{"formula": "Al1 As1", "xc": "r²SCAN", "mean linear thermal expansion coefficient at 300 K within the full quasi-harmonic approximation (r2SCAN) [×10⁻⁶ K⁻¹]": 4.6, "proportion of the positive part of the thermal expansion coefficient α at 300 K cancelled by phonons with Grüneisen parameter γ < 0, from the r2SCAN functional [%]": 20, "experiment": "linear thermal expansion coefficient = 5.2 10⁻⁶/K (300 K)"}